## triclinic Fe3As2O8 (space group P-1)
PBEsol results
remark: another spin order may be lower
total magnetic moment: 12.00 μB per formula unit

## tetragonal Ga4RhLaGe2 (space group P4/mmm)
r²SCAN results
total magnetic moment: 0.00 μB per formula unit

## Ca2TaTe4 (space group Immm)
r²SCAN results
remark: the magnetic order is undecided
total magnetic moment: 1.00 μB per formula unit

## monoclinic Zn3Cs2N2S (space group P21/m)
r²SCAN results
total magnetic moment: 0.00 μB per formula unit

## tetragonal PbSeO4 (space group I41/amd)
r2SCAN+rVV10 results
total magnetic moment: 0.00 μB per formula unit

## hexagonal HfGdB4 (space group P6/mmm)
r²SCAN results
total magnetic moment: 0.00 μB per formula unit

## cubic PbTm3Si (space group Pm-3m)
PBEsol results
remark: another spin order may be lower
total magnetic moment: 4.47 μB per formula unit

## ZrAl3C3 (space group P63/mmc)
PBEsol results
total magnetic moment: 0.00 μB per formula unit